Computed values

Q: What does r2SCAN+rVV10 give for Hf$_{19.7}$Si$_{10}$Zr$_{3.7}$O$_{66.7}$ glass (remark: a learned potential made the glass; this method failed its lab check; its conductivities tend to be low)?
A: The κ$_{AF}$ at 600 K is 0.838 W m⁻¹ K⁻¹.

Q: What does r2SCAN+rVV10 give for Ta$_{15.8}$La$_{9.5}$Nb$_{3.5}$Ti$_{2.9}$O$_{68.3}$ glass (remark: a learned potential made the glass; this method failed its lab check; its conductivities tend to be low)?
A: The κ$_{AF}$ at 100 K is 0.363 W m⁻¹ K⁻¹, the κ$_{AF}$ at 150 K is 0.487 W m⁻¹ K⁻¹, the κ$_{AF}$ at 200 K is 0.577 W m⁻¹ K⁻¹, the κ$_{AF}$ at 250 K is 0.642 W m⁻¹ K⁻¹, the κ$_{AF}$ at 400 K is 0.750 W m⁻¹ K⁻¹ and the κ$_{AF}$ at 500 K is 0.785 W m⁻¹ K⁻¹.

Q: What does r2SCAN+rVV10 give for Zr$_{15.8}$La$_{7.9}$Al$_{7.2}$Hf$_{5}$O$_{64.2}$ glass (remark: a learned potential made the glass; this method failed its lab check; its conductivities tend to be low)?
A: The κ$_{AF}$ at 100 K is 0.414 W m⁻¹ K⁻¹, the κ$_{AF}$ at 150 K is 0.584 W m⁻¹ K⁻¹, the κ$_{AF}$ at 200 K is 0.709 W m⁻¹ K⁻¹, the κ$_{AF}$ at 250 K is 0.798 W m⁻¹ K⁻¹, the κ$_{AF}$ at 400 K is 0.938 W m⁻¹ K⁻¹ and the κ$_{AF}$ at 500 K is 0.980 W m⁻¹ K⁻¹.

Q: What does r2SCAN+rVV10 give for a-Al–Ta–Zr–Si–O (13.4 at.% Al, 12.4 at.% Ta, 6 at.% Zr, 1.7 at.% Si and 66.5 at.% O) (remark: a learned potential made the glass; this method failed its lab check; its conductivities tend to be low)?
A: The κ$_{AF}$ at 100 K is 0.377 W m⁻¹ K⁻¹, the κ$_{AF}$ at 150 K is 0.537 W m⁻¹ K⁻¹, the κ$_{AF}$ at 200 K is 0.658 W m⁻¹ K⁻¹, the κ$_{AF}$ at 250 K is 0.749 W m⁻¹ K⁻¹, the κ$_{AF}$ at 400 K is 0.905 W m⁻¹ K⁻¹ and the κ$_{AF}$ at 500 K is 0.957 W m⁻¹ K⁻¹.

Task: estimate the r2SCAN+rVV10 result for Ga$_{3}$S$_{7}$ glass (remark: a learned potential made the glass; this method failed its lab check; its conductivities tend to be low).
Answer: κ$_{AF}$ at 600 K 0.235 W m⁻¹ K⁻¹

Task: estimate the r2SCAN+rVV10 result for Hf$_{3.3}$Te$_{30}$O$_{66.7}$ glass (remark: a learned potential made the glass; this method failed its lab check; its conductivities tend to be low).
Answer: κ$_{AF}$ at 600 K 0.562 W m⁻¹ K⁻¹

Q: What does r2SCAN+rVV10 give for antimony-tellurium-sulfur glass (5 at.% Sb, 47 at.% Te and 48 at.% S) (remark: a learned potential made the glass; this method failed its lab check; its conductivities tend to be low)?
A: The κ$_{AF}$ at 600 K is 0.149 W m⁻¹ K⁻¹.

Task: estimate the r2SCAN+rVV10 result for silicon-sulfur glass (29 at.% Si and 71 at.% S) (remark: a learned potential made the glass; this method failed its lab check; its conductivities tend to be low).
Answer: κ$_{AF}$ at 600 K 0.252 W m⁻¹ K⁻¹

Task: estimate the r2SCAN+rVV10 result for Zr$_{13.1}$Al$_{9.5}$La$_{9.5}$Ti$_{4.4}$O$_{63.5}$ glass (remark: a learned potential made the glass; this method failed its lab check; its conductivities tend to be low).
Answer: κ$_{AF}$ at 100 K 0.420 W m⁻¹ K⁻¹, κ$_{AF}$ at 150 K 0.597 W m⁻¹ K⁻¹, κ$_{AF}$ at 200 K 0.727 W m⁻¹ K⁻¹, κ$_{AF}$ at 250 K 0.820 W m⁻¹ K⁻¹, κ$_{AF}$ at 400 K 0.971 W m⁻¹ K⁻¹ and κ$_{AF}$ at 500 K 1.02 W m⁻¹ K⁻¹

Q: What does r2SCAN+rVV10 give for indium-germanium-selenium glass (19 at.% In, 38 at.% Ge and 43 at.% Se) (remark: a learned potential made the glass; this method failed its lab check; its conductivities tend to be low)?
A: The κ$_{AF}$ at 600 K is 0.221 W m⁻¹ K⁻¹.

Task: estimate the r2SCAN+rVV10 result for B$_{0.663}$N$_{0.337}$:H glass (11 at.% H, density 1.821 g/cm³) (remark: a learned potential made the glass; this method failed its lab check; its conductivities tend to be low).
Answer: κ$_{AF}$ at 600 K 1.58 W m⁻¹ K⁻¹

Task: estimate the r2SCAN+rVV10 result for amorphous In60Zn40 oxide (remark: a learned potential made the glass; this method failed its lab check; its conductivities tend to be low).
Answer: κ$_{AF}$ at 100 K 0.453 W m⁻¹ K⁻¹, κ$_{AF}$ at 150 K 0.584 W m⁻¹ K⁻¹, κ$_{AF}$ at 200 K 0.673 W m⁻¹ K⁻¹, κ$_{AF}$ at 250 K 0.733 W m⁻¹ K⁻¹, κ$_{AF}$ at 400 K 0.822 W m⁻¹ K⁻¹ and κ$_{AF}$ at 500 K 0.848 W m⁻¹ K⁻¹

Task: estimate the r2SCAN+rVV10 result for Al$_{20.1}$Hf$_{17.1}$O$_{59.7}$N$_{3.1}$ glass (remark: a learned potential made the glass; this method failed its lab check; its conductivities tend to be low).
Answer: κ$_{AF}$ at 100 K 0.371 W m⁻¹ K⁻¹, κ$_{AF}$ at 150 K 0.552 W m⁻¹ K⁻¹, κ$_{AF}$ at 200 K 0.699 W m⁻¹ K⁻¹, κ$_{AF}$ at 250 K 0.810 W m⁻¹ K⁻¹, κ$_{AF}$ at 400 K 1.00 W m⁻¹ K⁻¹ and κ$_{AF}$ at 500 K 1.06 W m⁻¹ K⁻¹

Task: estimate the r2SCAN+rVV10 result for arsenic-selenium-sulfur glass (26 at.% As, 43 at.% Se and 31 at.% S) (remark: a learned potential made the glass; this method failed its lab check; its conductivities tend to be low).
Answer: κ$_{AF}$ at 100 K 0.126 W m⁻¹ K⁻¹, κ$_{AF}$ at 150 K 0.133 W m⁻¹ K⁻¹, κ$_{AF}$ at 200 K 0.136 W m⁻¹ K⁻¹, κ$_{AF}$ at 250 K 0.138 W m⁻¹ K⁻¹, κ$_{AF}$ at 400 K 0.140 W m⁻¹ K⁻¹ and κ$_{AF}$ at 500 K 0.140 W m⁻¹ K⁻¹

Q: What does r2SCAN+rVV10 give for Si$_{31.6}$Y$_{6.9}$O$_{37.5}$N$_{24}$ glass (remark: a learned potential made the glass; this method failed its lab check; its conductivities tend to be low)?
A: The κ$_{AF}$ at 600 K is 1.12 W m⁻¹ K⁻¹.

Task: estimate the r2SCAN+rVV10 result for Si$_{26.2}$Mg$_{10.7}$O$_{63.1}$ glass (remark: a learned potential made the glass; this method failed its lab check; its conductivities tend to be low).
Answer: κ$_{AF}$ at 600 K 1.19 W m⁻¹ K⁻¹

Task: estimate the r2SCAN+rVV10 result for ITZO glass (Sn:In:Zn = 50:25:25) (remark: a learned potential made the glass; this method failed its lab check; its conductivities tend to be low).
Answer: κ$_{AF}$ at 600 K 0.893 W m⁻¹ K⁻¹

Q: What does r2SCAN+rVV10 give for Zr$_{14.1}$Hf$_{13.8}$Al$_{7.4}$O$_{60.1}$N$_{4.5}$ glass (remark: a learned potential made the glass; this method failed its lab check; its conductivities tend to be low)?
A: The κ$_{AF}$ at 600 K is 1.12 W m⁻¹ K⁻¹.

Task: estimate the r2SCAN+rVV10 result for Ti$_{12.1}$Zr$_{10.8}$Ta$_{8.9}$O$_{68.2}$ glass (remark: a learned potential made the glass; this method failed its lab check; its conductivities tend to be low).
Answer: κ$_{AF}$ at 100 K 0.418 W m⁻¹ K⁻¹, κ$_{AF}$ at 150 K 0.595 W m⁻¹ K⁻¹, κ$_{AF}$ at 200 K 0.726 W m⁻¹ K⁻¹, κ$_{AF}$ at 250 K 0.823 W m⁻¹ K⁻¹, κ$_{AF}$ at 400 K 0.983 W m⁻¹ K⁻¹ and κ$_{AF}$ at 500 K 1.03 W m⁻¹ K⁻¹

Task: estimate the r2SCAN+rVV10 result for Hf$_{19.5}$Sc$_{9}$La$_{7.6}$O$_{63.9}$ glass (remark: a learned potential made the glass; this method failed its lab check; its conductivities tend to be low).
Answer: κ$_{AF}$ at 600 K 0.948 W m⁻¹ K⁻¹

Q: What does r2SCAN+rVV10 give for Si$_{24.3}$Al$_{10.9}$O$_{64.9}$ glass (remark: a learned potential made the glass; the cells have voids; this method failed its lab check; its conductivities tend to be low)?
A: The κ$_{AF}$ at 100 K is 0.443 W m⁻¹ K⁻¹, the κ$_{AF}$ at 150 K is 0.627 W m⁻¹ K⁻¹, the κ$_{AF}$ at 200 K is 0.757 W m⁻¹ K⁻¹, the κ$_{AF}$ at 250 K is 0.852 W m⁻¹ K⁻¹, the κ$_{AF}$ at 400 K is 1.02 W m⁻¹ K⁻¹ and the κ$_{AF}$ at 500 K is 1.08 W m⁻¹ K⁻¹.

Task: estimate the r2SCAN+rVV10 result for La$_{19.8}$Ti$_{13.1}$Y$_{4.5}$O$_{62.6}$ glass (remark: a learned potential made the glass; this method failed its lab check; its conductivities tend to be low).
Answer: κ$_{AF}$ at 100 K 0.405 W m⁻¹ K⁻¹, κ$_{AF}$ at 150 K 0.548 W m⁻¹ K⁻¹, κ$_{AF}$ at 200 K 0.651 W m⁻¹ K⁻¹, κ$_{AF}$ at 250 K 0.723 W m⁻¹ K⁻¹, κ$_{AF}$ at 400 K 0.835 W m⁻¹ K⁻¹ and κ$_{AF}$ at 500 K 0.869 W m⁻¹ K⁻¹

Task: estimate the r2SCAN+rVV10 result for Al$_{17.8}$La$_{13.9}$Hf$_{6.9}$O$_{61.4}$ glass (remark: a learned potential made the glass; this method failed its lab check; its conductivities tend to be low).
Answer: κ$_{AF}$ at 100 K 0.375 W m⁻¹ K⁻¹, κ$_{AF}$ at 150 K 0.527 W m⁻¹ K⁻¹, κ$_{AF}$ at 200 K 0.639 W m⁻¹ K⁻¹, κ$_{AF}$ at 250 K 0.719 W m⁻¹ K⁻¹, κ$_{AF}$ at 400 K 0.849 W m⁻¹ K⁻¹ and κ$_{AF}$ at 500 K 0.890 W m⁻¹ K⁻¹

Q: What does r2SCAN+rVV10 give for arsenic-antimony-selenium glass (13 at.% As, 31 at.% Sb and 56 at.% Se) (remark: a learned potential made the glass; this method failed its lab check; its conductivities tend to be low)?
A: The κ$_{AF}$ at 100 K is 0.147 W m⁻¹ K⁻¹, the κ$_{AF}$ at 150 K is 0.156 W m⁻¹ K⁻¹, the κ$_{AF}$ at 200 K is 0.160 W m⁻¹ K⁻¹, the κ$_{AF}$ at 250 K is 0.162 W m⁻¹ K⁻¹, the κ$_{AF}$ at 400 K is 0.164 W m⁻¹ K⁻¹ and the κ$_{AF}$ at 500 K is 0.165 W m⁻¹ K⁻¹.

Task: estimate the r2SCAN+rVV10 result for B$_{0.5}$N$_{0.5}$:H glass (10 at.% H, density 2.559 g/cm³) (remark: a learned potential made the glass; this method failed its lab check; its conductivities tend to be low).
Answer: κ$_{AF}$ at 600 K 2.50 W m⁻¹ K⁻¹

Q: What does r2SCAN+rVV10 give for antimony-tellurium-sulfur glass (16 at.% Sb, 57 at.% Te and 27 at.% S) (remark: a learned potential made the glass; this method failed its lab check; its conductivities tend to be low)?
A: The κ$_{AF}$ at 100 K is 0.130 W m⁻¹ K⁻¹, the κ$_{AF}$ at 150 K is 0.136 W m⁻¹ K⁻¹, the κ$_{AF}$ at 200 K is 0.138 W m⁻¹ K⁻¹, the κ$_{AF}$ at 250 K is 0.139 W m⁻¹ K⁻¹, the κ$_{AF}$ at 400 K is 0.140 W m⁻¹ K⁻¹ and the κ$_{AF}$ at 500 K is 0.141 W m⁻¹ K⁻¹.

Q: What does r2SCAN+rVV10 give for amorphous Al56Si26Hf18 oxynitride with 50% N (remark: a learned potential made the glass; this method failed its lab check; its conductivities tend to be low)?
A: The κ$_{AF}$ at 100 K is 0.378 W m⁻¹ K⁻¹, the κ$_{AF}$ at 150 K is 0.595 W m⁻¹ K⁻¹, the κ$_{AF}$ at 200 K is 0.766 W m⁻¹ K⁻¹, the κ$_{AF}$ at 250 K is 0.894 W m⁻¹ K⁻¹, the κ$_{AF}$ at 400 K is 1.12 W m⁻¹ K⁻¹ and the κ$_{AF}$ at 500 K is 1.19 W m⁻¹ K⁻¹.

Q: What does r2SCAN+rVV10 give for amorphous Si76H24 at 2.041 g/cm³ (remark: a learned potential made the glass; this method failed its lab check; its conductivities tend to be low)?
A: The κ$_{AF}$ at 100 K is 0.346 W m⁻¹ K⁻¹, the κ$_{AF}$ at 150 K is 0.445 W m⁻¹ K⁻¹, the κ$_{AF}$ at 200 K is 0.502 W m⁻¹ K⁻¹, the κ$_{AF}$ at 250 K is 0.538 W m⁻¹ K⁻¹, the κ$_{AF}$ at 400 K is 0.586 W m⁻¹ K⁻¹ and the κ$_{AF}$ at 500 K is 0.599 W m⁻¹ K⁻¹.

Task: estimate the r2SCAN+rVV10 result for germanium-selenium glass (26 at.% Ge and 74 at.% Se) (remark: a learned potential made the glass; this method failed its lab check; its conductivities tend to be low).
Answer: κ$_{AF}$ at 100 K 0.123 W m⁻¹ K⁻¹, κ$_{AF}$ at 150 K 0.132 W m⁻¹ K⁻¹, κ$_{AF}$ at 200 K 0.137 W m⁻¹ K⁻¹, κ$_{AF}$ at 250 K 0.139 W m⁻¹ K⁻¹, κ$_{AF}$ at 400 K 0.142 W m⁻¹ K⁻¹ and κ$_{AF}$ at 500 K 0.142 W m⁻¹ K⁻¹

Task: estimate the r2SCAN+rVV10 result for arsenic-antimony-selenium glass (14 at.% As, 36 at.% Sb and 50 at.% Se) (remark: a learned potential made the glass; this method failed its lab check; its conductivities tend to be low).
Answer: κ$_{AF}$ at 100 K 0.147 W m⁻¹ K⁻¹, κ$_{AF}$ at 150 K 0.157 W m⁻¹ K⁻¹, κ$_{AF}$ at 200 K 0.161 W m⁻¹ K⁻¹, κ$_{AF}$ at 250 K 0.163 W m⁻¹ K⁻¹, κ$_{AF}$ at 400 K 0.165 W m⁻¹ K⁻¹ and κ$_{AF}$ at 500 K 0.165 W m⁻¹ K⁻¹

Q: What does r2SCAN+rVV10 give for Al$_{20.6}$Hf$_{14.3}$Ti$_{1.8}$O$_{63.2}$ glass (remark: a learned potential made the glass; this method failed its lab check; its conductivities tend to be low)?
A: The κ$_{AF}$ at 100 K is 0.373 W m⁻¹ K⁻¹, the κ$_{AF}$ at 150 K is 0.566 W m⁻¹ K⁻¹, the κ$_{AF}$ at 200 K is 0.722 W m⁻¹ K⁻¹, the κ$_{AF}$ at 250 K is 0.840 W m⁻¹ K⁻¹, the κ$_{AF}$ at 400 K is 1.04 W m⁻¹ K⁻¹ and the κ$_{AF}$ at 500 K is 1.10 W m⁻¹ K⁻¹.

Task: estimate the r2SCAN+rVV10 result for GeSe$_{2}$ glass (remark: a learned potential made the glass; this method failed its lab check; its conductivities tend to be low).
Answer: κ$_{AF}$ at 600 K 0.159 W m⁻¹ K⁻¹